When LiNb3O8 (P21/c) (at 300 K) is calculated with r2SCAN meta-GGA, the median heat-carrier MFP is 24 nm, the median v_g (heat carriers) is 3.0 km s⁻¹ and the median lifetime of heat-carrying phonons is 6.6 ps.

When PdSnSe3 (C2/m) (at 600 K) is calculated with r²SCAN+rVV10, the median heat-carrier MFP is 13 nm, the median v_g (heat carriers) is 1.9 km s⁻¹ and the median lifetime of heat-carrying phonons is 6.1 ps.

When AgCa2CuF8 (P-1, No. 2) (T = 300 K) is calculated with r2SCAN meta-GGA, the median heat-carrier MFP is 16 nm, the median v_g (heat carriers) is 2.6 km s⁻¹ and the median lifetime of heat-carrying phonons is 5.7 ps.

We ran r2SCAN meta-GGA on N8Ti7Zr (Fm-3m, No. 225) (T = 600 K) and found that its median heat-carrier MFP is 63 nm, its median v_g (heat carriers) is 5.1 km s⁻¹ and its median lifetime of heat-carrying phonons is 11 ps.

When In7GeIrO8 (F-43m) (at 600 K) is calculated with r2SCAN meta-GGA, the median heat-carrier MFP is 33 nm, the median v_g (heat carriers) is 2.8 km s⁻¹ and the median lifetime of heat-carrying phonons is 13 ps.

We ran r2SCAN meta-GGA on CuCo4GaSe8 (F-43m) (at 300 K) and found that its median heat-carrier MFP is 110 nm, its median v_g (heat carriers) is 2.6 km s⁻¹ and its median lifetime of heat-carrying phonons is 36 ps.

We ran r2SCAN meta-GGA on Cu2MgSe3SiTe (Cm, No. 8) (T = 300 K) and found that its median heat-carrier MFP is 140 nm, its median v_g (heat carriers) is 2.2 km s⁻¹ and its median lifetime of heat-carrying phonons is 45 ps.

We ran r2SCAN meta-GGA on KNaNbO5Pr (P4/nmm, No. 129) (T = 300 K) and found that its median heat-carrier MFP is 28 nm, its median v_g (heat carriers) is 2.6 km s⁻¹ and its median lifetime of heat-carrying phonons is 8.4 ps.

We ran r2SCAN meta-GGA on MgSe4Zn3 (P-43m, No. 215) (T = 600 K) and found that its median heat-carrier MFP is 51 nm, its median v_g (heat carriers) is 2.1 km s⁻¹ and its median lifetime of heat-carrying phonons is 20 ps.

We ran r²SCAN+U on spinel magnesium ferrite (T = 300 K) and found that its median heat-carrier MFP is 150 nm, its median v_g (heat carriers) is 4.3 km s⁻¹ and its median lifetime of heat-carrying phonons is 35 ps.

When N7ScSi4Sr (P63mc, No. 186) (T = 300 K) is calculated with r2SCAN meta-GGA, the median heat-carrier MFP is 51 nm, the median v_g (heat carriers) is 4.6 km s⁻¹ and the median lifetime of heat-carrying phonons is 11 ps.

We ran r2SCAN meta-GGA on Cu2MgSiSeS3 (Cm) (at 300 K) and found that its median heat-carrier MFP is 140 nm, its median v_g (heat carriers) is 2.7 km s⁻¹ and its median lifetime of heat-carrying phonons is 40 ps.

We ran r2SCAN meta-GGA on Se4TeZn5 (R3m, No. 160) (T = 300 K) and found that its median heat-carrier MFP is 110 nm, its median v_g (heat carriers) is 2.2 km s⁻¹ and its median lifetime of heat-carrying phonons is 46 ps.

We ran r2SCAN meta-GGA on Ca3N3V (Cmcm, No. 63) (T = 600 K) and found that its median heat-carrier MFP is 16 nm, its median v_g (heat carriers) is 3.9 km s⁻¹ and its median lifetime of heat-carrying phonons is 2.9 ps.

When Ba2MnNbO6 (I4/mmm, No. 139) (T = 300 K) is calculated with r²SCAN+U, the median heat-carrier MFP is 21 nm, the median v_g (heat carriers) is 3.1 km s⁻¹ and the median lifetime of heat-carrying phonons is 7.2 ps.

When LiO4SiY (P21/c, No. 14) (T = 600 K) is calculated with r2SCAN meta-GGA, the median heat-carrier MFP is 17 nm, the median v_g (heat carriers) is 3.4 km s⁻¹ and the median lifetime of heat-carrying phonons is 4.0 ps.

When GaIr2SbTa2 (I-42d, No. 122) (T = 300 K) is calculated with r2SCAN meta-GGA, the median heat-carrier MFP is 75 nm, the median v_g (heat carriers) is 2.4 km s⁻¹ and the median lifetime of heat-carrying phonons is 27 ps.

We ran r²SCAN+U on Mg2O8V3 (C2/m, No. 12) (T = 300 K) and found that its median heat-carrier MFP is 29 nm, its median v_g (heat carriers) is 4.6 km s⁻¹ and its median lifetime of heat-carrying phonons is 5.7 ps.

When CuAu-ordered copper indium selenide (T = 300 K) is calculated with r²SCAN+rVV10, the median heat-carrier MFP is 170 nm, the median v_g (heat carriers) is 2.1 km s⁻¹ and the median lifetime of heat-carrying phonons is 91 ps.

When Ca2TaN3 (Cmc21) (at 300 K) is calculated with r2SCAN meta-GGA, the median heat-carrier MFP is 92 nm, the median v_g (heat carriers) is 3.3 km s⁻¹ and the median lifetime of heat-carrying phonons is 26 ps.

We ran r²SCAN+rVV10 on BaS4Tb2 (Pnma, No. 62) (T = 300 K) and found that its median heat-carrier MFP is 44 nm, its median v_g (heat carriers) is 2.3 km s⁻¹ and its median lifetime of heat-carrying phonons is 17 ps.

When La2N7P3 (C2/c, No. 15) (T = 600 K) is calculated with r2SCAN meta-GGA, the median heat-carrier MFP is 54 nm, the median v_g (heat carriers) is 3.7 km s⁻¹ and the median lifetime of heat-carrying phonons is 11 ps.

When La2Zr2O7 (lanthanum zirconium oxide) (C2/m, No. 12) (T = 300 K) is calculated with r2SCAN meta-GGA, the median heat-carrier MFP is 33 nm, the median v_g (heat carriers) is 2.9 km s⁻¹ and the median lifetime of heat-carrying phonons is 10 ps.

We ran r2SCAN meta-GGA on ZnTiN2 (zinc titanium nitride) (I-42d, No. 122) (T = 300 K) and found that its median heat-carrier MFP is 160 nm, its median v_g (heat carriers) is 3.6 km s⁻¹ and its median lifetime of heat-carrying phonons is 40 ps.

When kyanite (Al2O5Si) (P-1, No. 2) (T = 600 K) is calculated with r2SCAN meta-GGA, the median heat-carrier MFP is 33 nm, the median v_g (heat carriers) is 5.9 km s⁻¹ and the median lifetime of heat-carrying phonons is 4.7 ps.

We ran r²SCAN+rVV10 on InCl3 (indium trichloride) (C2/m, No. 12) (T = 300 K) and found that its median heat-carrier MFP is 24 nm, its median v_g (heat carriers) is 1.8 km s⁻¹ and its median lifetime of heat-carrying phonons is 12 ps.

When BaCaH2O8P2 (P21/c, No. 14) (T = 300 K) is calculated with r2SCAN meta-GGA, the median heat-carrier MFP is 12 nm, the median v_g (heat carriers) is 2.4 km s⁻¹ and the median lifetime of heat-carrying phonons is 4.4 ps.

We ran r2SCAN meta-GGA on AsCaP (Pm, No. 6) (T = 600 K) and found that its median heat-carrier MFP is 11 nm, its median v_g (heat carriers) is 2.6 km s⁻¹ and its median lifetime of heat-carrying phonons is 3.7 ps.

When SbSiTe3 (R-3, No. 148) (T = 600 K) is calculated with r²SCAN+rVV10, the median heat-carrier MFP is 17 nm, the median v_g (heat carriers) is 1.6 km s⁻¹ and the median lifetime of heat-carrying phonons is 10 ps.

When MnNa5O4 (Pmn21, No. 31) (T = 300 K) is calculated with r²SCAN+U, the median heat-carrier MFP is 24 nm, the median v_g (heat carriers) is 3.1 km s⁻¹ and the median lifetime of heat-carrying phonons is 5.8 ps.

When InO6TeY (P-31c, No. 163) (T = 600 K) is calculated with r2SCAN meta-GGA, the median heat-carrier MFP is 27 nm, the median v_g (heat carriers) is 3.0 km s⁻¹ and the median lifetime of heat-carrying phonons is 6.8 ps.

We ran r²SCAN+U on ZnCoTeO6 (P-31c) (at 300 K) and found that its median heat-carrier MFP is 29 nm, its median v_g (heat carriers) is 3.3 km s⁻¹ and its median lifetime of heat-carrying phonons is 7.5 ps.